DFT results

Ac3FeO6 [Cmc2_1, #36]
functional: r²SCAN+U
hull distance: 21 meV/atom
mass per unit volume: 7.91 g/cc
ΔEf with SOC: -3.245 eV/atom

NaLu(CO3)2 [C2/c, #15]
functional: r²SCAN
hull distance: 0.0 meV/atom
cohesive energy: 6.02 eV/atom
mass per unit volume: 4.37 g/cc

MgAlH5 [C222_1, #20]
functional: r²SCAN
hull distance: 9 meV/atom
cohesive energy: 2.57 eV/atom
mass per unit volume: 1.50 g/cc

Ba2Sn3O8 [C2/m, #12]
functional: r²SCAN
hull distance: 46 meV/atom
cohesive energy: 5.09 eV/atom
mass per unit volume: 5.98 g/cc
ΔEf with SOC: -2.275 eV/atom

C22H18O8 [P-1]
functional: r²SCAN+rVV10
hull distance: 192 meV/atom
cohesive energy: 5.24 eV/atom
mass per unit volume: 1.56 g/cc

C9H11N3O2 [P-1, #2]
functional: r²SCAN+rVV10
hull distance: 165 meV/atom
cohesive energy: 4.85 eV/atom
mass per unit volume: 1.47 g/cc

CaV2O6 [Pmn2_1, #31]
functional: r²SCAN
hull distance: 72 meV/atom
cohesive energy: 5.91 eV/atom
mass per unit volume: 3.26 g/cc

AgFeBrCl3 [P1, #1]
functional: r²SCAN+U+rVV10
hull distance: 59 meV/atom
mass per unit volume: 3.52 g/cc

K2Ca2US6 [C2/m, #12]
functional: r²SCAN+rVV10
hull distance: 53 meV/atom
cohesive energy: 4.63 eV/atom
mass per unit volume: 3.21 g/cc
ΔEf with SOC: -1.852 eV/atom

K2Cd(CO3)2 [R-3m]
functional: r²SCAN
hull distance: 0.0 meV/atom
cohesive energy: 4.92 eV/atom
mass per unit volume: 3.53 g/cc

BaCu2HfSe4 [I222, #23]
functional: r²SCAN+rVV10
hull distance: 127 meV/atom
cohesive energy: 4.64 eV/atom
mass per unit volume: 5.97 g/cc
ΔEf with SOC: -1.143 eV/atom

Ba4PdN [C2/m, #12]
functional: r²SCAN+rVV10
hull distance: 58 meV/atom
cohesive energy: 3.49 eV/atom
mass per unit volume: 4.65 g/cc